Simulation summary

Task: estimate the MACE-MPA-0 (machine-learned potential) result for orthorhombic RuB₂.
Answer: unit cell volume 53.33 Å³ and number of atoms in the cell 6

Task: estimate the CHGNet 0.3.0+D3(BJ) (machine-learned potential) result for TaNbO₅ (P2₁/m, #11).
Answer: unit-cell volume (14 atoms) 198.4 Å³

Task: estimate the r2SCAN+rVV10 result for Ni₂RuAl₄ (R3m, #160).
Answer: unit cell volume (hexagonal axes) 280.7 Å³ and number of atoms in the cell 21

Q: What does PET-MAD-S 1.6 (machine-learned potential) give for SrN₆ (Fddd, #70)?
A: The unit-cell volume (56 atoms) is 837.4 Å³.

Q: What does PBE give for U₃P₃S (R3c, #161)?
A: The unit-cell volume (hexagonal axes, 42 atoms) is 827.0 Å³ and the volume per atom is 19.69 Å³.

Q: What does HSE06 give for Al₂Se₃ (Imm2, #44)?
A: The conventional cell volume (10 atoms) is 254.9 Å³.

Task: estimate the r²SCAN result for CsGdI₄ (Pbcm, #57).
Answer: conventional cell volume (Z = 4) 1164 Å³

Q: What does r²SCAN give for RaZnO₂ (P3₁21, #152)?
A: The volume of the conventional unit cell (Z = 3) is 212.9 Å³.

Task: estimate the PBE result for silver subfluoride (Ag₂F) (P3̄m1, #164).
Answer: cell volume V (3 atoms) 46.40 Å³ and volume per atom 15.47 Å³

Q: What does PET-OMAD-S (machine-learned potential) give for Hg₆S₃Te₂Se (P31m, #157)?
A: The unit cell volume (Z = 1) is 346.6 Å³.

Q: What does SevenNet-0 (machine-learned potential) give for Sr2OCl2 (Cmmm)?
A: The volume of the conventional unit cell (10 atoms) is 245.0 Å³.

Task: estimate the LAK result for GaAl₂As₃ (I4̄m2, #119).
Answer: volume of the conventional unit cell (Z = 2) 284.1 Å³